First-principles data

Within PET-OMAD-S (machine-learned potential), the (110) surface of Ta2NbWC4 (space group P4mm) (6.6 Å thin film) is found to have a surface energy per unit area of 1.46 J m-2. Within r²SCAN, the (01-12) surface of YBi2AlO6 (space group R3) is found to have a surface energy per unit area of 0.66 J m-2. Within r²SCAN, the (510) surface of iron monosilicide (space group C2/m) is found to have a surface energy per unit area of 1.85 J m-2. Within r²SCAN, the (103) surface of Pt4HgZn3 (space group P4/mmm) is found to have a surface energy per unit area of 1.33 J m-2. Within r²SCAN, the (110) surface of Ca2Ti3O8 (space group C2/m) (ending in O over O and CaTi) is found to have a surface energy per unit area of 0.97 J m-2. The (21-30) surface of Sc3IrAl3Ge2 (space group P-62m) was studied in r²SCAN, where its surface energy per unit area equals 1.48 J m-2. Within LDA, the (110) surface of MgAgBi (space group F-43m) (11.7 Å film) (remark: doubtful: it includes the strain energy of another functional's geometry) is found to have a surface energy per unit area of 0.69 J m-2. Within r²SCAN, the (10-12) surface of tantalum monocarbide (space group P63/mmc) is found to have a surface energy per unit area of 2.41 J m-2. As measured, TaC (phase not stated) has a mean surface energy of 1.29 J/m² (1373 K). Within r²SCAN, the (001) surface of Ba2ReO5 (space group Pnma) (terminated by Ba over O) (remark: The ionisation energy lies outside the usual range, so it may be wrong) is found to have a surface energy per unit area of 0.41 J m-2. Within r²SCAN, the (121) surface of lithium copper vanadate (space group Imma) (terminated by O over a half-occupied layer of Li and 3 O) is found to have a surface energy per unit area of 0.85 J m-2. The (100) surface of trirubidium phosphate (space group Pnma) (terminated by O over 2 Rb) was studied in r²SCAN, where its surface energy per unit area equals 0.45 J m-2. The (11-20) surface of Ti4C3O (space group R-3m) (7.6 Å thin film) was studied in r²SCAN, where its surface energy per unit area equals 3.22 J m-2. Within r²SCAN, the (010) surface of orthorhombic zinc germanium nitride (terminated by N over ZnGe) is found to have a surface energy per unit area of 1.87 J m-2. Within HISS, the (110) surface of La5NS4 (space group I4/mmm) (8.6 Å thin film) (remark: doubtful: it includes the strain energy of another functional's geometry) is found to have a surface energy per unit area of 0.50 J m-2. Within r²SCAN, the (130) surface of ScAlN2 (space group Pmc21) is found to have a surface energy per unit area of 1.86 J m-2. Within r²SCAN, the (0001) surface of Sr2Pt3O8 (space group R-3m) (ending in Sr over 3 O) is found to have a surface energy per unit area of 0.87 J m-2. The (102) surface of Sc2GaGeO2 (space group P4/mmm) was studied in GGA-PBEsol, where its surface energy per unit area equals 1.01 J m-2. The (20-1) surface of La2AgSi2 (space group C2/m) (terminated by Si over La) was studied in r²SCAN, where its surface energy per unit area equals 0.70 J m-2. Within r2SCAN+rVV10, the (010) surface of diphosphoryl tetrafluoride (space group Cmcm) (remark: perhaps lowered by a distortion) is found to have a surface energy per unit area of 0.12 J m-2. Within r²SCAN, the (312) surface of ZrNb9 (space group P4/m) is found to have a surface energy per unit area of 2.38 J m-2. The (01-11) surface of Zr2O (space group P-3m1) was studied in r²SCAN, where its surface energy per unit area equals 1.61 J m-2. Within r²SCAN, the (100) surface of potassium cuprate(III) (space group Cmcm) (6.7 Å thin film) is found to have a surface energy per unit area of 0.31 J m-2. The (11-20) surface of Co2AgAl (space group P-6m2) (5.3 Å thin film) was studied in HISS (remark: doubtful: it includes the strain energy of another functional's geometry), where its surface energy per unit area equals 1.40 J m-2. Within r²SCAN, the (110) surface of lead(II,IV) oxide (space group Pbam) (terminated by O over 2 Pb) is found to have a surface energy per unit area of 0.22 J m-2. The (0001) surface of Tc2Os3C (space group P-3m1) was studied in r²SCAN, where its surface energy per unit area equals 3.16 J m-2. Within GGA-PBEsol, the (11-20) surface of LiMnIrO6 (space group P312) (5.0 Å thin film) (remark: doubtful) is found to have a surface energy per unit area of 0.70 J m-2. Within r2SCAN+rVV10, the (20-23) surface of Fe3Al2Ge (space group P63/mmc) is found to have a surface energy per unit area of 1.91 J m-2. The (101) surface of V4SiSb2 (space group I4/mcm) (terminated by V over Sb) was studied in r²SCAN, where its surface energy per unit area equals 1.47 J m-2. The (311) surface of CoIr2S4 (space group Fd-3m) was studied in r2SCAN+rVV10, where its surface energy per unit area equals 1.46 J m-2. Within r2SCAN+rVV10, the (010) surface of NaAsSe2 (space group Cc) (remark: perhaps lowered by a distortion) is found to have a surface energy per unit area of 0.29 J m-2. Within r²SCAN, the (11-2) surface of BeSc2SiO6 (space group P21/c) (remark: perhaps lowered by a distortion) is found to have a surface energy per unit area of 0.86 J m-2. Within r2SCAN+rVV10, the (112) surface of KPb2Br5 (space group I4/mcm) (terminated by a half-occupied layer of Br over Br) is found to have a surface energy per unit area of 0.30 J m-2.